Task: estimate the PET-OMat-S (machine-learned potential) result for Be2S5Te2Zn5 (R3m).
Answer: conventional cell volume (hexagonal axes) 882.6 Å³, number of formula units Z 3 and volume per atom 21.01 Å³

Task: estimate the r²SCAN-L result for chalcopyrite magnesium germanium phosphide.
Answer: cell volume 351.2 Å³ and number of formula units Z 4

Q: What does r²SCAN give for AcB6 (Pm-3m)?
A: The volume of the conventional unit cell (7 atoms) is 74.27 Å³.

Q: What does GGA-PBEsol give for RbAu5 (P6/mmm)?
A: The unit cell volume (Z = 1) is 128.6 Å³.

Task: estimate the r²SCAN result for Li3SbTe4 (P-43m).
Answer: unit cell volume 315.1 Å³ and number of atoms in the cell 8

Q: What does GFN1-xTB (tight binding) give for InAlP2 (Cm)?
A: The unit cell volume is 190.3 Å³, the number of atoms in the cell is 8 and the volume per atom is 23.79 Å³.

Task: estimate the GGA-PBEsol result for Bi3La4Te (Cmmm).
Answer: cell volume 553.7 Å³ and number of atoms in the cell 16

Q: What does WC give for BiO6Sr2Ta (Amm2)?
A: The cell volume V (20 atoms) is 335.1 Å³.

Q: What does r²SCAN+rVV10 give for FrCmSe4 (P4/nbm)?
A: The unit-cell volume is 367.0 Å³ and the number of atoms in the cell is 12.

Q: What does optB88-vdW give for N3NbTi2 (Immm)?
A: The volume of the unit cell (Z = 2) is 121.1 Å³.

Q: What does GGA-PBEsol give for SnGe4Se4Te (R3m)?
A: The volume of the conventional unit cell (hexagonal axes) is 708.2 Å³, the number of formula units Z is 3 and the volume per atom is 23.61 Å³.

Q: What does r²SCAN give for BaBe2Cl6 (C2)?
A: The unit cell volume (18 atoms) is 425.3 Å³.

Task: estimate the r²SCAN result for O6PmSbTi (P-31c).
Answer: unit cell volume (18 atoms) 235.8 Å³ and volume per atom 13.10 Å³

Task: estimate the r²SCAN result for Ba2Cu2Sr (P4/mbm).
Answer: volume of the conventional unit cell 354.7 Å³ and number of formula units Z 2

Q: What does r²SCAN+rVV10 give for KSc18Te21 (P-62m)?
A: The volume of the unit cell is 1135 Å³ and the number of atoms in the cell is 40.

Q: What does BEEF-vdW give for CuK2NbS4 (Fddd)?
A: The volume of the conventional unit cell (64 atoms) is 1777 Å³.

Task: estimate the r²SCAN result for P2Si3Zn (I-4m2).
Answer: unit-cell volume (Z = 2) 232.7 Å³

Task: estimate the r²SCAN+U result for O6PbTeV (P-31c).
Answer: cell volume (18 atoms) 249.3 Å³

Q: What does PBE+D3(BJ) give for GaSbSe2Te (R3m)?
A: The unit-cell volume (hexagonal axes, 15 atoms) is 380.7 Å³.

Q: What does r²SCAN give for CTeY3 (Cmcm)?
A: The volume of the unit cell (20 atoms) is 470.4 Å³.

Q: What does r²SCAN give for C3LiN15Na8 (P4/mmm)?
A: The volume of the conventional unit cell (Z = 1) is 353.7 Å³.

Task: estimate the EAM (force field) result for Ti3Ag3Pd2 (R-3m).
Answer: cell volume V (hexagonal axes) 406.9 Å³ and number of formula units Z 3

Task: estimate the HSE06+D3(BJ) result for ordered Mo0.5W0.5Se0.75S1.25 (Cm).
Answer: unit cell volume (24 atoms) 421.0 Å³

Q: What does r²SCAN give for Cu4NaSe4 (P63/mmc)?
A: The cell volume is 348.7 Å³ and the number of atoms in the cell is 18.

Task: estimate the PET-OMAD-S (machine-learned potential) result for Ir4La4Pd3Zn (P2/m).
Answer: unit cell volume (Z = 1) 226.6 Å³ and volume per atom 18.88 Å³

Task: estimate the PET-OMat-S (machine-learned potential) result for Cd3Ga (Cmcm).
Answer: volume of the conventional unit cell 358.0 Å³, number of formula units Z 4 and volume per atom 22.38 Å³

Task: estimate the GGA-PBEsol result for GdB6 (gadolinium hexaboride) (Pm-3m).
Answer: conventional cell volume 68.37 Å³ and number of formula units Z 1

Q: What does GGA-PBEsol give for CuHfInPt (P4/nmm)?
A: The unit cell volume is 139.4 Å³ and the number of formula units Z is 2.

Q: What does GGA-PBE give for RDP (rubidium dihydrogen phosphate) (I-42d)?
A: The unit-cell volume is 440.0 Å³, the number of formula units Z is 4 and the volume per atom is 13.75 Å³.

Q: What does rVV10 give for Ti2NbGe2Si4 (C222)?
A: The cell volume is 275.7 Å³ and the number of atoms in the cell is 18.

Task: estimate the HSE result for GaSiAsTe2 (Cc).
Answer: cell volume 565.4 Å³ and number of atoms in the cell 20

Q: What does PBE+U give for AuCoF7Sn (Cmcm)?
A: The unit-cell volume is 560.4 Å³, the number of atoms in the cell is 40 and the volume per atom is 14.01 Å³.